DFT results

## calcium mercury titanium fluoride CaHg2TiF6 (space group Fm-3m)
TASK results
calculated E_gap: 1.78 eV

## AlAs2B (space group P-4m2)
DFT (PBEsol) results
calculated E_gap: 0.55 eV